Simulation summary

Compound  Space group  Functional  Remark  Orientationally averaged effective hole mass (harmonic average) [m₀]
InAlB2N4  I-42m  LAK  doubtful  0.644